DFT results

BaPd3In2 [P6/mmm, #191] by DFT-r2SCAN -> resistivity–mean free path product along the worst axis 60.3 ×10⁻¹⁶ Ω m²
VIr2Pd [Amm2, #38] by DFT-r2SCAN -> resistivity–mean free path product along the worst axis 15.4 ×10⁻¹⁶ Ω m², transport spin polarization 5 %
Zr2ZnGa [P4/mmm, #123] by DFT-r2SCAN -> resistivity–mean free path product along the worst axis 24.5 ×10⁻¹⁶ Ω m²
Zr11Co4Zn9 [Cmmm, #65] by DFT-r2SCAN -> resistivity–mean free path product along the worst axis 59.6 ×10⁻¹⁶ Ω m², transport spin polarization -2 %
Ba2Pt3RuO12 [R-3m, #166] by DFT-r2SCAN -> resistivity–mean free path product along the worst axis 45.2 ×10⁻¹⁶ Ω m², transport spin polarization 52 %
Ti4Ir3 [P-1] by DFT-r2SCAN -> resistivity–mean free path product along the worst axis 24.6 ×10⁻¹⁶ Ω m²
Sc3Cu2Ga [P4/mmm, #123] by DFT-r2SCAN -> resistivity–mean free path product along the worst axis 16.5 ×10⁻¹⁶ Ω m²
MoSi [P4/nmm, #129] by DFT-r2SCAN -> resistivity–mean free path product along the worst axis 21.9 ×10⁻¹⁶ Ω m²